First-principles data

According to r²SCAN with HSE06 band edges, Y on ZnO(10-10) (remark: this method failed its lab check) has an n-SBH of -0.05 eV and a p-SBH of 2.55 eV.
At the r²SCAN level, Zr2Pd4ZnAl [P-3m1] shows a wavelength of the dip in R(λ) of 630 nm and a R at the reflectance dip of 34 %.